PBEsol+D3 predicts that hexagonal LiISe3 (P63) has a unit-cell volume (10 atoms) of 344.9 Å³.
r²SCAN predicts that monoclinic NiMnO(PO4) (C2/c) has a unit-cell volume (32 atoms) of 341.8 Å³.
r2SCAN+D4 gives rhombohedral SrGa2B2O7 (R32) a unit-cell volume (hexagonal axes) of 524.1 Å³ and a number of formula units Z of 3.
PBE gives SrHgO2 (R-3m) a unit-cell volume (hexagonal axes) of 250.9 Å³ and a number of atoms in the cell of 12.